Computed values

AuCuSn<sub>8</sub> in C222 by GGA-PBE -> cell volume V (Z = 2) 507.8 Å³, volume per atom 25.39 Å³